DFT results

[PET-OMat (a learned potential that was trained on PBE), at its own relaxed structure and not DFT's] lithium perchlorate (space group Pnma): conventional cell volume = 301.9 Å³, number of formula units Z = 4
[r²SCAN] Zn3Ga3Al (space group P63/m): conventional cell volume = 226.1 Å³, number of formula units Z = 2, volume per atom = 16.15 Å³
[RPBE] zinc oxide (Zn₃O₄) (space group Fd3̄m): conventional cell volume (56 atoms) = 648.1 Å³
[optB88-vdW] γ-lithium aluminium oxide: conventional cell volume (Z = 4) = 173.0 Å³
[WC] Cs₂MnF₂Cl₄ (space group I4/mmm): conventional cell volume = 483.6 Å³, number of formula units Z = 2, volume per atom = 26.87 Å³
[r²SCAN] CaRu2P2 (space group I4/mmm): conventional cell volume = 162.2 Å³, number of formula units Z = 2, volume per atom = 16.22 Å³
[r²SCAN] CoFePdNi intermetallic (space group P2/m) (remark: doubtful: the cell isn't fully relaxed): conventional cell volume (4 atoms) = 49.22 Å³, volume per atom = 12.30 Å³
[PBE+D3(BJ)] HfSSe (space group Cm): conventional cell volume = 414.1 Å³, number of formula units Z = 6
[PBEsol] hafnium titanium tungsten carbide (Hf₂TiW₃C₂) (space group P3m1): conventional cell volume (8 atoms) = 117.2 Å³, volume per atom = 14.65 Å³
[BLYP] ilmenite-type cobalt titanium trioxide: conventional cell volume (hexagonal axes, Z = 6) = 321.9 Å³, volume per atom = 10.73 Å³
[PBEsol] tungsten ruthenium oxide (WRuO₄) (space group Cmmm): conventional cell volume (12 atoms) = 128.4 Å³
[PBE] Ti4CP2 (space group P-62m): conventional cell volume = 288.3 Å³, number of atoms in the cell = 21